Computed values

[r2SCAN+U] Cs₂Co₂PaO₆ (space group P2₁/m): cell volume V (Z = 2) = 418.2 Å³, volume per atom = 19.01 Å³